Calculated properties

- samarium zinc phosphide SmZn₃P₃ [P6₃/mmc, No. 194]: r2SCAN shifted to the HSE06 gap (remark: 4f levels left out) calculated absorption onset relative to the band gap 1.38 eV, absorption threshold for vertical transitions at α = 10 μm⁻¹ 2.14 eV, direct absorption coefficient at 589 nm 7.7 per μm, ideal solar cell efficiency for a 0.5 μm thick absorber with direct absorption only 4.2 %
- MoS₃SeW [P-6m2, No. 187]: r2SCAN+rVV10 shifted to the HSE06 gap calculated absorption onset relative to the band gap 0.86 eV, absorption threshold for vertical transitions at α = 10 μm⁻¹ 2.19 eV, direct absorption coefficient at 589 nm 4.4 per μm, ideal solar cell efficiency for a 0.5 μm thick absorber with direct absorption only 12.4 %
- C₃₆H₃₀N₄ [P-1, No. 2]: r2SCAN+rVV10 shifted to the HSE06 gap calculated absorption onset relative to the band gap 0.03 eV, absorption threshold for vertical transitions at α = 10 μm⁻¹ 1.08 eV, ideal solar cell efficiency for a 0.5 μm thick absorber with direct absorption only 19.8 %
- thulium uranium oxide Tm₃U₂O₁₀ [C2/m, No. 12]: r2SCAN+U shifted to the HSE06 gap (remark: 4f levels left out) calculated absorption onset relative to the band gap 0.16 eV
- K2Zn5P4 [Cmcm]: r2SCAN shifted to the HSE06 gap calculated absorption onset relative to the band gap 0.65 eV, absorption threshold for vertical transitions at α = 10 μm⁻¹ 2.66 eV, direct absorption coefficient at 589 nm 0.00 per μm, ideal solar cell efficiency for a 0.5 μm thick absorber with direct absorption only 11.3 %
- rubidium strontium zirconium selenide Rb₂SrZrSe₄ [P2/m, No. 10]: r2SCAN+rVV10 shifted to the HSE06 gap calculated absorption onset relative to the band gap 0.25 eV, absorption threshold for vertical transitions at α = 10 μm⁻¹ 2.87 eV, direct absorption coefficient at 589 nm 2.0 per μm, ideal solar cell efficiency for a 0.5 μm thick absorber with direct absorption only 21.7 %
- AgGaSTe [I2₁2₁2₁, No. 24]: r2SCAN+rVV10 shifted to the HSE06 gap calculated absorption onset relative to the band gap 0.16 eV, absorption threshold for vertical transitions at α = 10 μm⁻¹ 2.79 eV, direct absorption coefficient at 589 nm 3.3 per μm, ideal solar cell efficiency for a 0.5 μm thick absorber with direct absorption only 25.1 %
- iron rhodium selenide FeRh₂Se₄ [C2/m, No. 12]: r2SCAN shifted to the HSE06 gap calculated absorption onset relative to the band gap 0.44 eV, absorption threshold for vertical transitions at α = 10 μm⁻¹ 1.12 eV, direct absorption coefficient at 589 nm 59 per μm, ideal solar cell efficiency for a 0.5 μm thick absorber with direct absorption only 14.1 %
- AsBe₂P₃Si₂ [C2, No. 5]: r2SCAN shifted to the HSE06 gap calculated absorption onset relative to the band gap 1.37 eV, absorption threshold for vertical transitions at α = 10 μm⁻¹ 3.83 eV, direct absorption coefficient at 589 nm 0.028 per μm, ideal solar cell efficiency for a 0.5 μm thick absorber with direct absorption only 3.1 %
- Sb2Te2S [Pnma]: r2SCAN+rVV10 shifted to the HSE06 gap calculated absorption onset relative to the band gap 0.07 eV, absorption threshold for vertical transitions at α = 10 μm⁻¹ 0.58 eV, ideal solar cell efficiency for a 0.5 μm thick absorber with direct absorption only 8.6 %
- Cl₃Cu₂I [Pm, No. 6]: r2SCAN+rVV10 shifted to the HSE06 gap calculated absorption onset relative to the band gap 0.05 eV, absorption threshold for vertical transitions at α = 10 μm⁻¹ 1.84 eV, ideal solar cell efficiency for a 0.5 μm thick absorber with direct absorption only 30.6 %
- sodium strontium neptunium sulfide Na₃Sr₂NpS₆ [C2/m, No. 12]: r2SCAN+rVV10 shifted to the HSE06 gap calculated absorption onset relative to the band gap 0.17 eV, absorption threshold for vertical transitions at α = 10 μm⁻¹ 2.71 eV, direct absorption coefficient at 589 nm 0.47 per μm, ideal solar cell efficiency for a 0.5 μm thick absorber with direct absorption only 17.6 %
- terbium(III) telluride (Tb₂Te₃) [Fddd, No. 70]: r2SCAN+rVV10 shifted to the HSE06 gap (remark: 4f levels left out) calculated absorption onset relative to the band gap 0.90 eV, absorption threshold for vertical transitions at α = 10 μm⁻¹ 2.20 eV, direct absorption coefficient at 589 nm 2.1 per μm, ideal solar cell efficiency for a 0.5 μm thick absorber with direct absorption only 11.6 %
- Ba₅Bi₂OSe [P4/mmm, No. 123]: r2SCAN+rVV10 shifted to the HSE06 gap calculated absorption onset relative to the band gap 0.04 eV, absorption threshold for vertical transitions at α = 10 μm⁻¹ 1.80 eV, direct absorption coefficient at 589 nm 18 per μm, ideal solar cell efficiency for a 0.5 μm thick absorber with direct absorption only 29.4 %
- AuBr₂CsI₂ [P2₁/c, No. 14]: r2SCAN+rVV10 shifted to the HSE06 gap calculated absorption onset relative to the band gap 0.08 eV, absorption threshold for vertical transitions at α = 10 μm⁻¹ 1.81 eV, direct absorption coefficient at 589 nm 30 per μm, ideal solar cell efficiency for a 0.5 μm thick absorber with direct absorption only 26.4 %
- ZnMn2SnO6 [R3]: r2SCAN+U shifted to the HSE06 gap calculated absorption onset relative to the band gap 0.14 eV, absorption threshold for vertical transitions at α = 10 μm⁻¹ 1.81 eV, direct absorption coefficient at 589 nm 45 per μm, ideal solar cell efficiency for a 0.5 μm thick absorber with direct absorption only 26.5 %
- magnesium niobium vanadium oxide Mg₃₀NbVO₃₂ [P4/mmm, No. 123]: r2SCAN+U shifted to the HSE06 gap calculated absorption onset relative to the band gap 1.99 eV, absorption threshold for vertical transitions at α = 10 μm⁻¹ 6.58 eV, direct absorption coefficient at 589 nm 0.00 per μm, ideal solar cell efficiency for a 0.5 μm thick absorber with direct absorption only 0.2 %
- sodium indium tungsten fluoride NaInWF₆ [P-31c, No. 163]: r2SCAN+U shifted to the HSE06 gap calculated absorption onset relative to the band gap 1.35 eV, absorption threshold for vertical transitions at α = 10 μm⁻¹ 4.71 eV, direct absorption coefficient at 589 nm 0.38 per μm, ideal solar cell efficiency for a 0.5 μm thick absorber with direct absorption only 4.9 %
- AuBr₂Se₆ [P-1, No. 2]: r2SCAN+rVV10 shifted to the HSE06 gap calculated absorption onset relative to the band gap 0.17 eV, absorption threshold for vertical transitions at α = 10 μm⁻¹ 1.04 eV, direct absorption coefficient at 589 nm 13 per μm, ideal solar cell efficiency for a 0.5 μm thick absorber with direct absorption only 20.5 %
- hafnium niobium sulfide HfNb₄S₈ [P6₃/mmc, No. 194]: r2SCAN shifted to the HSE06 gap calculated absorption onset relative to the band gap 0.50 eV, absorption threshold for vertical transitions at α = 10 μm⁻¹ 1.49 eV, direct absorption coefficient at 589 nm 33 per μm, ideal solar cell efficiency for a 0.5 μm thick absorber with direct absorption only 6.1 %
- calcium yttrium chromium oxide CaYCr₂O₈ [F222, No. 22]: r2SCAN+U shifted to the HSE06 gap calculated absorption onset relative to the band gap 0.32 eV, absorption threshold for vertical transitions at α = 10 μm⁻¹ 1.87 eV, direct absorption coefficient at 589 nm 31 per μm, ideal solar cell efficiency for a 0.5 μm thick absorber with direct absorption only 15.5 %
- I₂Pb₂Po [R-3m, No. 166]: r2SCAN shifted to the HSE06 gap with spin–orbit coupling calculated absorption onset relative to the band gap 0.07 eV, absorption threshold for vertical transitions at α = 10 μm⁻¹ 1.48 eV, direct absorption coefficient at 589 nm 46 per μm, ideal solar cell efficiency for a 0.5 μm thick absorber with direct absorption only 18.1 %
- AgBiGe2Se6 [C2/c]: r2SCAN+rVV10 shifted to the HSE06 gap calculated absorption onset relative to the band gap 0.41 eV, absorption threshold for vertical transitions at α = 10 μm⁻¹ 1.78 eV, direct absorption coefficient at 589 nm 17 per μm, ideal solar cell efficiency for a 0.5 μm thick absorber with direct absorption only 21.1 %
- cesium barium zinc fluoride CsBaZnF₆ [Imma, No. 74]: r2SCAN shifted to the HSE06 gap calculated absorption onset relative to the band gap 0.13 eV, absorption threshold for vertical transitions at α = 10 μm⁻¹ 2.31 eV, direct absorption coefficient at 589 nm 0.46 per μm, ideal solar cell efficiency for a 0.5 μm thick absorber with direct absorption only 20.3 %